With r2SCAN+rVV10, we obtain for ordered W0.5Mo0.5Te2 in P-6m2 a W-projected ⟨ω_ph⟩ of 147 cm-1, a Mo-projected ⟨ω_ph⟩ of 206 cm-1 and a Te-projected ⟨ω_ph⟩ of 140 cm-1.

With r²SCAN, we obtain for La3NiGaS7 in P6_3 a La-projected ⟨ω_ph⟩ of 106 cm-1, a Ni-projected ⟨ω_ph⟩ of 141 cm-1, a Ga-projected ⟨ω_ph⟩ of 187 cm-1 and a S-projected ⟨ω_ph⟩ of 228 cm-1.

With r2SCAN+U, we obtain for SrLaNiO4 in Cmcm a Sr-projected ⟨ω_ph⟩ of 152 cm-1, a La-projected ⟨ω_ph⟩ of 128 cm-1, a Ni-projected ⟨ω_ph⟩ of 298 cm-1 and an O-projected ⟨ω_ph⟩ of 333 cm-1.

With r²SCAN, we obtain for CoU2S5 in C2/c a DOS-weighted average phonon frequency ω_av of 185 cm-1, a Debye temperature Θ_D based on the mean phonon frequency ⟨ω⟩ of 354 K, a largest gap in the vibrational density of states (VDOS) of 0 cm-1, a zero-point energy correction of 34.4 meV/atom and a specific heat c_v at 298 K of 0.265 J/(g K).

Calculations on farringtonite Mg3(PO4)2 with r²SCAN yield a Mg-projected ⟨ω_ph⟩ of 332 cm-1, a P-projected ⟨ω_ph⟩ of 657 cm-1 and an O-projected ⟨ω_ph⟩ of 527 cm-1.

With r²SCAN, we obtain for YAgGe in F-43m an Y-projected ⟨ω_ph⟩ of 143 cm-1, an Ag-projected ⟨ω_ph⟩ of 117 cm-1 and a Ge-projected ⟨ω_ph⟩ of 141 cm-1.

Calculations on SrWF5 in C2/c with r2SCAN+U yield a Sr-projected ⟨ω_ph⟩ of 148 cm-1, a W-projected ⟨ω_ph⟩ of 160 cm-1 and a F-projected ⟨ω_ph⟩ of 265 cm-1.

Calculations on Mg3SiO4F2 norbergite with r²SCAN yield a Mg-projected ⟨ω_ph⟩ of 333 cm-1, a Si-projected ⟨ω_ph⟩ of 603 cm-1, an O-projected ⟨ω_ph⟩ of 513 cm-1 and a F-projected ⟨ω_ph⟩ of 304 cm-1.

Calculations on LaOS in Cmce with r²SCAN yield a La-projected ⟨ω_ph⟩ of 136 cm-1, an O-projected ⟨ω_ph⟩ of 353 cm-1 and a S-projected ⟨ω_ph⟩ of 224 cm-1.

Calculations on BiCoIrO6 in P42nm with r2SCAN+U yield a DOS-weighted average phonon frequency ω_av of 350 cm-1, a Debye temperature Θ_D based on the mean phonon frequency ⟨ω⟩ of 672 K, a largest gap in the vibrational density of states (VDOS) of 67 cm-1, a zero-point energy correction of 65.2 meV/atom and a specific heat c_v at 298 K of 0.311 J/(g K).

Calculations on Cs2Ag2HfS4 in C222 with r2SCAN+rVV10 yield a Cs-projected ⟨ω_ph⟩ of 56 cm-1, an Ag-projected ⟨ω_ph⟩ of 79 cm-1, a Hf-projected ⟨ω_ph⟩ of 138 cm-1 and a S-projected ⟨ω_ph⟩ of 231 cm-1.

With r²SCAN, we obtain for Na2Mg2P3O9N in P2_13 a Na-projected ⟨ω_ph⟩ of 162 cm-1, a Mg-projected ⟨ω_ph⟩ of 335 cm-1, a P-projected ⟨ω_ph⟩ of 635 cm-1, an O-projected ⟨ω_ph⟩ of 520 cm-1 and a N-projected ⟨ω_ph⟩ of 688 cm-1.

Calculations on MgZn2TeO6 in C2/c with r²SCAN yield a Mg-projected ⟨ω_ph⟩ of 332 cm-1, a Zn-projected ⟨ω_ph⟩ of 190 cm-1, a Te-projected ⟨ω_ph⟩ of 261 cm-1 and an O-projected ⟨ω_ph⟩ of 474 cm-1.

With r²SCAN, we obtain for hexagonal Y(OH)3 in P63/m an Y-projected ⟨ω_ph⟩ of 182 cm-1, an O-projected ⟨ω_ph⟩ of 394 cm-1 and a H-projected ⟨ω_ph⟩ of 1614 cm-1.

Calculations on Bi2WO4(TeO3)2 in C2/c with r2SCAN+rVV10 yield a Bi-projected ⟨ω_ph⟩ of 100 cm-1, a W-projected ⟨ω_ph⟩ of 195 cm-1, a Te-projected ⟨ω_ph⟩ of 187 cm-1 and an O-projected ⟨ω_ph⟩ of 417 cm-1.

With r2SCAN+rVV10, we obtain for K2MoS4 in Pnma a K-projected ⟨ω_ph⟩ of 99 cm-1, a Mo-projected ⟨ω_ph⟩ of 235 cm-1 and a S-projected ⟨ω_ph⟩ of 217 cm-1.